Calculated properties

Zr$_{3}$Ge (#86), dilute limit of In doping by r2SCAN (remark: it replaces Ge) => solution energy at the solubility limit 0.76 eV, volume change 9.4 Å³ per solute atom
TaNbAsN (Pc) by PBEsol => average DOS within approximately ±0.2 eV of the Fermi level 0.238 states/eV per atom